Computed values

formula; space group; system; functional; remark; result; lab value
PtZrIrS5; P2/m; -; r2SCAN+rVV10; -; "calculated density 6.80 g/cm^3; decomposition energy (negative if stable) 65 meV atom⁻¹; cohesive energy per atom 5.32 eV/atom; Fermi-level density of states 0.03 per eV per atom"; -
As5BGa3In; R3m; -; DFT-r2SCAN; -; "calculated density 5.340 g/cm^3; average nearest-neighbour interatomic distance 2.363 Å; length of lattice vector a 3.954 Å; c-axis lattice parameter 48.88 Å; average As-site bond length (first coordination sphere) 2.432 Å"; -
In22O32SnZn; R3m; -; r2SCAN+rVV10; -; "calculated density 6.89 g/cm^3; cohesive energy per atom 4.45 eV/atom; Fermi-level density of states 0.04 per eV per atom"; -
non-crystalline germanium-tellurium-selenium (6 at.% Ge, 34 at.% Te and 60 at.% Se); -; -; r2SCAN+rVV10; a learned potential made the glass; mass density (ρ) 4.82 g/cm^3; -
V2Ni3; I4/mmm; -; DFT-r2SCAN; -; "calculated density 8.126 g/cm^3; average nearest-neighbour interatomic distance 2.494 Å; length of lattice vector a 2.501 Å; c-axis lattice parameter 18.16 Å; mean distance d_avg of the 12 nearest atoms from the Ni site 2.518 Å"; -
GeIrTe2Zr2; P-4m2; -; DFT-PBEsol; -; "calculated density 9.38 g/cm^3; decomposition energy (negative if stable) 132 meV atom⁻¹; Fermi-level density of states 0.35 per eV per atom"; -
AuBiCu2MgPd; Cm; -; DFT-r2SCAN; -; "calculated density 10.81 g/cm^3; decomposition energy (negative if stable) 140 meV atom⁻¹; cohesive energy per atom 3.37 eV/atom; Fermi-level density of states 0.164 per eV per atom"; -
Sr4Ca; R-3m; -; DFT-r2SCAN; -; "calculated density 2.39 g/cm^3; bulk modulus (K) 13.1 GPa; longitudinal acoustic velocity 2.95 km s⁻¹; average sound speed v_avg 1.75 km s⁻¹; Debye temperature TD 137 K"; -
Ag12Sn19; P2_1/m; spin-paired calculation; DFT-r2SCAN; -; "calculated density 6.79 g/cm^3; cohesive energy per atom 3.07 eV/atom; Fermi-level density of states 0.167 per eV per atom"; -
non-crystalline Al30.2Mg7.3Hf3.3O59.2; -; -; r2SCAN+rVV10; a learned potential made the glass; "mass density (ρ) 3.817 g/cm^3; Young's modulus E 147 GPa; average coordination number of the cations 4.74; mean bond distance 1.882 Å; per-atom formation energy -3.23 eV/atom"; -
OV2Zr2; Fd-3m; -; DFT-PBEsol; -; "calculated density 6.87 g/cm^3; decomposition energy (negative if stable) 40 meV atom⁻¹; Fermi-level density of states 0.97 per eV per atom"; -
PdPtSbO6; C2/c; -; DFT-r2SCAN; -; calculated density 8.41 g/cm^3; -
cubic Hf3N4; I-43d; -; DFT-r2SCAN; -; "calculated density 13.02 g/cm^3; decomposition energy (negative if stable) 87 meV atom⁻¹; cohesive energy per atom 7.25 eV/atom"; density = 13.06 g/cm³ (cubic (c-Hf3N4))
Bi2La3Se; P-3m1; -; DFT-PBEsol; -; "calculated density 7.78 g/cm^3; decomposition energy (negative if stable) 17 meV atom⁻¹; Fermi-level density of states 0.38 per eV per atom"; -
Cu4ZnO3; R-3m; -; DFT-r2SCAN; -; "calculated density 6.00 g/cm^3; decomposition energy (negative if stable) 91 meV atom⁻¹; cohesive energy per atom 3.90 eV/atom"; -
P4Ta3V; Pmm2; -; DFT-r2SCAN; -; "calculated density 9.83 g/cm^3; decomposition energy (negative if stable) 29 meV atom⁻¹; cohesive energy per atom 6.23 eV/atom; Fermi-level density of states 0.06 per eV per atom"; -